Formula & Space group & System & Functional & Result \\
\hline
Sc0.375Y0.625AlO3 & Pnma & random alloy & HSE & calculated band gap 6.5 eV \\
MgFeO3 (magnesium iron oxide) & R-3, no. 148 & - & r2SCAN+U & elastic constant (C15) 5.2 GPa \\